r2SCAN+rVV10 shifted to the HSE06 gap predicts that cubic Ba3AsCl3 (space group Pm-3m, no. 221) has a refractive index n (λ → ∞) of 2.09, an ε∞ of 4.37, a real refractive index (589 nm) of 2.35, a threshold energy for direct absorption of 1 per micrometer of 1.62 eV, a computed absorption onset relative to the band gap of 0.00 eV and a threshold energy for direct absorption of 10 per micrometer of 2.10 eV.
r2SCAN gives triclinic Na6Mo10O33 (space group P-1, no. 2) a Bader partial charge averaged over Na sites of 0.91 e, a Bader partial charge averaged over Mo sites of 2.79 e and a Bader partial charge averaged over O sites of -1.01 e.
r2SCAN gives monoclinic HfTi2Mn9 (space group C2/m, no. 12) a Vzz(Hf) of -7.32 ×10²¹ V/m², a (Vxx − Vyy)/Vzz at the Hf site of 0.71, a magnitude of the Hf quadrupole coupling constant of 597 MHz, a highest Hf NQR frequency of 121 MHz, a Vzz(Ti) of -1.16 ×10²¹ V/m² and a (Vxx − Vyy)/Vzz at the Ti site of 0.43.
r2SCAN+U gives tetragonal CuCoCrO4 (space group P4_122, no. 91) a Cu local moment of -0.65 μ_B, a Co local moment of 0.03 μ_B and a Cr local moment of 2.39 μ_B.
r2SCAN gives α-SrTa2O6 (101) an E_surf of 1.1 J m⁻².
r2SCAN gives ScCrRh6 (space group P4/mmm) a number of electrons in occupied 3d states per Sc atom of 1.8, a normalized first moment of the occupied Sc 3d projected density of states about EF of -2.61 eV, a number of electrons in occupied 3d states per Cr atom of 4.9, a normalized first moment of the occupied Cr 3d projected density of states about EF of -2.33 eV, a number of electrons in occupied 4d states per Rh atom of 8.2 and a normalized first moment of the occupied Rh 4d projected density of states about EF of -2.79 eV.
r2SCAN predicts that a neutral Sb self-interstitial (Sb_{i}) in trigonal In4Ga2As3Sb3 (space group P3m1, no. 156) (36-atom cell) has a maximum host-atom displacement of 2.217 Å.
r2SCAN gives monoclinic Mg8V5O16 (space group C2/m, no. 12) a shear modulus G of 102 GPa and a Young modulus of 251 GPa.
PBEsol predicts that monoclinic Pd8Zn2Sb (110) (space group C2/m, no. 12) (11.6 Å film) has an E_surf of 1.7 J m⁻².
r2SCAN gives Nb3Cl7 (space group Cmce) a hole mass along the b-axis of 13 m0, an effective hole mass parallel to a of 14 m0 and a c-axis hole effective mass of 20 m0.
r2SCAN+U gives tetragonal Mg30CoMnO32 (space group P4/mmm, no. 123) a net spin moment of 0.0 μB per atom.
r2SCAN predicts that orthorhombic La2SnS5 (space group Pbam, no. 55) (at 600 K) has a median group velocity of heat-carrying phonons along the direction of lowest thermal conductivity of 1.4 km/s and a median heat-carrier lifetime in the least thermally conductive direction of 2.6 ps.
r2SCAN predicts that cubic KBaRhF6 (space group F-43m, no. 216) has an energy above the ground-state hull of 4 meV/atom, a cohesive energy of the solid of 4.46 eV atom⁻¹ and a ρ of 4.84 g/cm3.
r2SCAN with HSE06 band edges gives C on As's site in ZnGaAsS (space group R3m) (in the growth that favours it most) a ΔHf (EF = E_VBM + Eg/2) of 1.26 eV.
r2SCAN gives monoclinic K2HgCdF6 (space group P2_1/c, no. 14) a computed smallest valence-to-conduction band separation at the same k-point of 2.61 eV and a computed band gap in the presence of spin-orbit coupling of 2.53 eV.
r2SCAN+U+rVV10 and HSE06 gives triclinic CoTa2F12 (space group P-1, no. 2) an ε∞ of 2.27, an ionic part of the relative permittivity of 3.21, a refraction index of 1.51, a double refraction of 0.008, a below-bandgap Fresnel reflectance of 0.041 and an electronic dipole polarizability of 13.9 Å³ per formula unit.